| compound | space group | functional | remark | result |
|---|---|---|---|---|
| ordered Sn₀.₅Si₀.₅O₂ | F4̄3m | PBE+U | - | unit cell volume 546.7 Å³; number of atoms in the cell 24 |
| cubic CdF₃K | - | PBEsol | - | unit cell volume 84.75 Å³; number of formula units Z 1 |
| AgMn2AlO4 | I-42m | mBEEF | not the ground state | unit cell volume 209.8 Å³; number of formula units Z 2; volume per atom 13.11 Å³ |
| Ni₇Zr | P6̄m2 | HSE06 | doubtful: the cell isn't fully relaxed | volume of the conventional unit cell 98.66 Å³; number of atoms in the cell 8 |
| TiZrGe2Si2 | F222 | r2SCAN+SOC | - | cell volume V 388.5 Å³; number of atoms in the cell 24 |
| O₂Ru | P4₂/mnm | r²SCAN | - | unit cell volume (Z = 2) 62.35 Å³ |
| Al₈Mg | I4/mmm | r²SCAN | - | conventional cell volume 297.5 Å³; number of atoms in the cell 18; volume per atom 16.53 Å³ |
| MoNbW₅ | Fmm2 | PET-OMat-S (machine-learned potential) | - | unit cell volume (28 atoms) 458.5 Å³ |